DFT results

triclinic YPSe2S2 (space group P-1, no. 2) / r2SCAN + SOC / undoped Seebeck coefficient (900 K) -402 μV/K
trigonal B2S(11-20) slab (space group P-3m1, no. 164) / DFT-r2SCAN / surface energy 0.0 J/m²